Computed values

| Crystal | Method | Remark | Zero-frequency relative permittivity of the film in the normal direction |
|---|---|---|---|
| Pmc21 AlGaN2(100) on Fm-3m Cu(110) | r2SCAN+rVV10 | this method missed its lab check | 8.77 |